gallium nitride (GaN) / revPBE0 / calculated E<sub>g</sub>: 3.94 eV [observed: band gap = 3.4 eV (bulk)]
KCuO in Cmcm / SevenNet-l3i5 (machine-learned potential) / lowest Γ-point phonon frequency excluding acoustic modes (imaginary reported as negative): 29.21 cm^-1
lithium orthoniobate (Li<sub>3</sub>NbO<sub>4</sub>) in P2/c, substitutional carbon on the oxygen site, 4g (0.27, 0.39, 0.5) / r2SCAN with HSE06 band edges (remark: further charges may be stable) / emission linewidth at 300 K for hole capture by the -2 charge state: 0.68 eV
magnesium germanium nitride (MgGeN<sub>2</sub>) in I-42d, substitutional carbon on the nitrogen site / r2SCAN with HSE06 band edges / ZPL (h⁺ capture at q = -1): 2.07 eV / relaxation energy for hole capture in charge state -1: 0.57 eV / mean phonon energy ħω for hole capture at q = -1: 64 meV / HR factor S, lower limit (h⁺ capture, charge state -1): 8.8 / classical hole capture barrier (q = -1): 0.99 eV / free-to-bound emission peak (radiative hole capture, initial q = -1): 1.50 eV
W<sub>4</sub>Ti<sub>3</sub>Si<sub>4</sub>N<sub>13</sub> in P-3m1 / r2SCAN, from the optical spectrum / Drude plasma frequency: 2.68 eV
Cr<sub>4</sub>CoMgO<sub>8</sub> in F-43m / r2SCAN+U / average on-site force constant of Mg: 198 N/m / average on-site force constant of Co: 194 N/m / average on-site force constant of Cr: 379 N/m / average on-site force constant of O: 243 N/m
SnAu<sub>2</sub>BaS<sub>4</sub> in C222<sub>1</sub>, substitutional antimony on the tin site, at the chemical potential limit most favorable to the defect / r2SCAN+rVV10 with HSE06 band edges / E<sub>form</sub> at the VBM (q = +1): 0.25 eV / E<sub>form</sub> at the VBM (q = -1): 1.25 eV
CoHfB<sub>4</sub> in Pbam / DFT-r2SCAN / elastic modulus c<sub>11</sub>: 577 GPa / elastic modulus c<sub>12</sub>: 154 GPa / elastic modulus c<sub>13</sub>: 127 GPa / elastic modulus c<sub>22</sub>: 588 GPa / elastic modulus c<sub>23</sub>: 124 GPa / elastic modulus c<sub>33</sub>: 477 GPa
GaCdSbS in R3m / r2SCAN+rVV10 and r2SCAN (remark: signs depend on the cell's orientation) / d15 coefficient: 0.7 pC/N / d22 coefficient: -0.1 pC/N / d31 coefficient: -0.1 pC/N / d33 coefficient: -2.0 pC/N
IrMgLa<sub>2</sub>Sr in P4/mmm / DFT-r2SCAN / ω<sub>p</sub>: 3.06 eV / v<sub>F</sub>,rms: 4.97 ×10⁵ m/s / resistivity–mean free path product (ρλ): 27.6 ×10⁻¹⁶ Ω m² / smallest intraband plasma frequency: 2.57 eV / largest intraband plasma frequency: 3.28 eV / product of resistivity and electron mean free path along the most favourable axis: 24.3 ×10⁻¹⁶ Ω m²
HfZrO4 in Pc, La on Zr's site next to Y on Zr's site, an ordered alloy / DFT-HSE06 / (0/2−) CTL above the VBM: 1.07 eV / (0/2−) CTL below the CBM: 4.52 eV
Ga2GeAt6 in R3 / r2SCAN+rVV10 / energy above the hull (EAH): 32 meV atom⁻¹ / volumetric mass density: 6.71 g/cc / heat of formation with spin-orbit effects included: -0.199 eV atom⁻¹